Computed values

[rev-vdW-DF2] As2SeSBr2 (Pm): volume of the conventional unit cell = 155.3 Å³, number of atoms in the cell = 6
[DFT (PBEsol)] SrPtAl2Si (Fmm2): unit-cell volume (20 atoms) = 388.0 Å³
[PET-OMAD-S (machine-learned potential)] Hf3TiTa4Ge4 (I4mm): unit cell volume = 423.8 Å³, number of formula units Z = 2
[DFT (PBEsol)] pyrite-type lead dioxide (Pa-3): unit-cell volume = 155.6 Å³, number of formula units Z = 4, volume per atom = 12.97 Å³
[MS1] Heusler Ni2CuSn: unit-cell volume (Z = 4) = 204.4 Å³
[MACE-MPA-0 (machine-learned potential)] TiRuNb2O8 (C222): unit cell volume (Z = 2) = 301.4 Å³
[r2SCAN meta-GGA] HgMo3Te3 (P63/m): unit cell volume = 395.5 Å³, number of atoms in the cell = 14
[DFT (PBEsol)] PbAl2S4 (P4/nbm): unit-cell volume (Z = 2) = 314.4 Å³
[DFT (PBEsol)] YAu2 (I4/mmm): unit cell volume (Z = 2) = 120.9 Å³
[r2SCAN meta-GGA] Zr4TiGa3 (Pmm2): unit cell volume (8 atoms) = 157.0 Å³
[r2SCAN meta-GGA] RbKFe2S4 (C2): volume of the unit cell = 417.9 Å³, number of formula units Z = 2, volume per atom = 26.12 Å³
[r2SCAN+rVV10] CuAsS2 (Pnma): unit cell volume = 302.7 Å³, number of atoms in the cell = 16, volume per atom = 18.92 Å³
[DFT (PBEsol)] TlThTe (P4/nmm): unit cell volume (6 atoms) = 172.6 Å³
[PET-OMAD-S (machine-learned potential)] Ta2O5 (tantalum pentoxide) (Pbam): cell volume V = 247.1 Å³, number of atoms in the cell = 14
[MACE-MPA-0 (machine-learned potential)] Y4P2Se3 (P-6m2): cell volume V = 246.4 Å³, number of atoms in the cell = 9
[r2SCAN meta-GGA] Mg6RhAg (I4/mmm): unit cell volume (Z = 2) = 306.7 Å³, volume per atom = 19.17 Å³
[r2SCAN meta-GGA] VP2O7 (I212121): cell volume V (Z = 4) = 514.0 Å³
[r2SCAN+rVV10] C12H26Cl2N2O2 (P-1): volume of the unit cell = 355.5 Å³, number of formula units Z = 1, volume per atom = 8.080 Å³
[RPBE] Zr2CN (R-3m): unit cell volume (hexagonal axes) = 154.0 Å³, number of formula units Z = 3
[DFT (PBE)] ZrGeSi2O8 (R3m): volume of the conventional unit cell (hexagonal axes) = 768.7 Å³, number of formula units Z = 3
[r2SCAN+rVV10] C19H18N2O (P-1): unit cell volume = 720.8 Å³, number of formula units Z = 2
[DFT-LDA] Ge5Si3 (R3m): conventional cell volume (hexagonal axes, 48 atoms) = 1019 Å³, volume per atom = 21.23 Å³
[HSE06 hybrid DFT] SrLaAsSe (P2/m): unit cell volume = 242.2 Å³, number of atoms in the cell = 8
[DFT (PBEsol)] Cs4Na2SbP (P-6m2): unit cell volume = 320.5 Å³, number of atoms in the cell = 8
[r2SCAN meta-GGA] SrRuAl4 (Pmma): unit cell volume = 241.4 Å³, number of atoms in the cell = 12
[r2SCAN meta-GGA] In2Al3As3Sb2 (Imm2): unit-cell volume = 550.0 Å³, number of atoms in the cell = 20
[r2SCANh] Cu16B15PSe16S16 (P1): cell volume V (Z = 1) = 1002 Å³
[DFT (PBEsol)] TiWC (P3m1): volume of the unit cell (Z = 1) = 36.89 Å³, volume per atom = 12.30 Å³
[r2SCAN meta-GGA] NaSr6Ni4O15 (R32): cell volume V (hexagonal axes) = 974.2 Å³, number of atoms in the cell = 78
[MS-B86bl] YScAu2Ge2 (P3m1): volume of the unit cell (Z = 1) = 117.9 Å³, volume per atom = 19.65 Å³
[rev-vdW-DF2] CsNa2BN2 (I4/mmm): volume of the unit cell (12 atoms) = 199.5 Å³
[DFT (PBE)] Tb3NiSi2Ge (Pnma): cell volume = 563.9 Å³, number of atoms in the cell = 28